PBE run on Sc₂Al₃BN₆ (space group P3m1, trigonal) finished: unit cell volume (12 atoms) = 134.4 Å³